Tl4PaSe4 (C2/m) was studied in r2SCAN+rVV10, where its atomic volume equals 30.6 A^3/atom.